At the r²SCAN shifted to the HSE06 gap level, monoclinic Sr2Pb(OH)8 (P21/c) shows a lowest photon energy with direct absorption coefficient α_dir ≥ 1 μm⁻¹ of 4.33 eV, a computed absorption onset relative to the band gap of 0.12 eV, a lowest photon energy with direct absorption coefficient α_dir ≥ 10 μm⁻¹ of 4.98 eV, a direct absorption coefficient at 589 nm of 0.00 per μm and a limiting efficiency of a 0.5-micrometre-thick solar cell based on the direct absorption spectrum of 0.0 %.
According to r²SCAN shifted to the HSE06 gap, monoclinic Ge2OF5 (C2/m) has a lowest photon energy with direct absorption coefficient α_dir ≥ 1 μm⁻¹ of 5.77 eV, a computed absorption onset relative to the band gap of 0.59 eV, a lowest photon energy with direct absorption coefficient α_dir ≥ 10 μm⁻¹ of 6.22 eV, a direct absorption coefficient at 589 nm of 0.00 per μm and a limiting efficiency of a 0.5-micrometre-thick solar cell based on the direct absorption spectrum of 0.0 %.
According to r²SCAN shifted to the HSE06 gap, YInO3 (P63/mmc) has a lowest photon energy with direct absorption coefficient α_dir ≥ 1 μm⁻¹ of 3.96 eV, a computed absorption onset relative to the band gap of 0.38 eV, a lowest photon energy with direct absorption coefficient α_dir ≥ 10 μm⁻¹ of 4.63 eV, a direct absorption coefficient at 589 nm of 0.00 per μm and a limiting efficiency of a 0.5-micrometre-thick solar cell based on the direct absorption spectrum of 0.0 %.
At the r²SCAN shifted to the HSE06 gap level, monoclinic Li3Mg2PuO6 (C2/m) shows a lowest photon energy with direct absorption coefficient α_dir ≥ 1 μm⁻¹ of 3.38 eV, a computed absorption onset relative to the band gap of 0.23 eV, a lowest photon energy with direct absorption coefficient α_dir ≥ 10 μm⁻¹ of 5.32 eV, a direct absorption coefficient at 589 nm of 0.00 per μm and a limiting efficiency of a 0.5-micrometre-thick solar cell based on the direct absorption spectrum of 0.8 %.
According to r²SCAN shifted to the HSE06 gap, CuMgF4 (I4/mcm) has a lowest photon energy with direct absorption coefficient α_dir ≥ 1 μm⁻¹ of 5.94 eV, a computed absorption onset relative to the band gap of 0.55 eV, a lowest photon energy with direct absorption coefficient α_dir ≥ 10 μm⁻¹ of 5.97 eV, a direct absorption coefficient at 589 nm of 0.00 per μm and a limiting efficiency of a 0.5-micrometre-thick solar cell based on the direct absorption spectrum of 0.0 %.
According to r²SCAN+U shifted to the HSE06 gap, Li5Co2MnO8 (P1) has a lowest photon energy with direct absorption coefficient α_dir ≥ 1 μm⁻¹ of 2.79 eV, a computed absorption onset relative to the band gap of 0.02 eV, a lowest photon energy with direct absorption coefficient α_dir ≥ 10 μm⁻¹ of 3.24 eV, a direct absorption coefficient at 589 nm of 0.00 per μm and a limiting efficiency of a 0.5-micrometre-thick solar cell based on the direct absorption spectrum of 7.1 %.
According to r²SCAN+rVV10 shifted to the HSE06 gap, C11H24N2O4 (P1) has a lowest photon energy with direct absorption coefficient α_dir ≥ 1 μm⁻¹ of 6.95 eV, a computed absorption onset relative to the band gap of 0.09 eV, a lowest photon energy with direct absorption coefficient α_dir ≥ 10 μm⁻¹ of 7.59 eV, a direct absorption coefficient at 589 nm of 0.00 per μm and a limiting efficiency of a 0.5-micrometre-thick solar cell based on the direct absorption spectrum of 0.0 %.